First-principles data

PBEsol predicts that Pb4Se2STe [Pm] has a softest optical mode frequency at q = 0 (negative if unstable) of -25.32 cm-1.

r2SCAN predicts that tetragonal Fe1 Pt2 Rh1 [P4/mmm] has an unscreened Drude plasma energy of 6.70 eV, a minimum principal-axis bare plasma energy ħω_p,min of 5.11 eV, a −ε$_{1}$/ε$_{2}$ at 633 nm of 0.37, a fraction of incident sunlight absorbed by an opaque specimen of 29 %, a fraction of daylight transmitted by a 10-nm-thick film of 14 % and a bandwidth of hyperbolic dispersion of 0.00 eV.